First-principles data

1. Li2CrW2O8 in P-1: r2SCAN+U unit cell volume 272.2 Å³, number of formula units Z 2